{"formula": "strontianite (SrCO3)", "sg": "Pnma", "case": "Na on Sr's site", "xc": "r2SCAN with HSE06 band edges", "remark": "further charges may be stable", "photoluminescence linewidth at room temperature for recombination of a conduction-band electron with the defect in charge state 0 [eV]": 0.70}
{"formula": "rock-salt InN", "sg": "Fm-3m", "case": "holes", "xc": "r2SCAN+SOC", "remark": "The undoped crystal's own electrons and holes change the coefficient by 10 μV/K or more up to 10¹⁹ per cm³ at 600 K and up to 10²⁰ at 900 K, and the second set's often at heavier doping and lower temperature too. Those values, of which some even have their sign reversed, hang on the gap, and on giving electrons and holes the same relaxation time. r2SCAN usually makes a gap too narrow. HSE06 gives these bands a gap of 0.96 eV", "thermopower at 900 K for a doping level of 1e+18 cm⁻³ [μV/K]": -33, "thermopower at 900 K for a doping level of 1e+19 cm⁻³ [μV/K]": 144, "thermopower at 900 K for a doping level of 1e+20 cm⁻³ [μV/K]": 444, "thermopower at 900 K for a doping level of 1e+21 cm⁻³ [μV/K]": 269}